Simulation summary

* Na3BiO3 (I-43m): DFT-r2SCAN optical permittivity ε_opt 3.33, phonon contribution to the static permittivity 3.33, RI 1.82, optical birefringence 0.000, below-bandgap Fresnel reflectance 0.085, optical polarizability 11.5 Å³ per formula unit
* olivine-type Mn2SiS4 (Pnma): DFT-HSE06 optical permittivity ε_opt 5.65, RI 2.38, optical birefringence 0.105, below-bandgap Fresnel reflectance 0.166, optical polarizability 20.0 Å³ per formula unit
* AgSc(SO4)2 (C2/m): DFT-r2SCAN optical permittivity ε_opt 2.87, phonon contribution to the static permittivity 6.96, RI 1.69, optical birefringence 0.037, below-bandgap Fresnel reflectance 0.066, optical polarizability 15.1 Å³ per formula unit
* SrPdPt2O6 (Cmmm): DFT-r2SCAN optical permittivity ε_opt 9.67, phonon contribution to the static permittivity 4.27, RI 3.11, optical birefringence 0.114, below-bandgap Fresnel reflectance 0.264, optical polarizability 21.8 Å³ per formula unit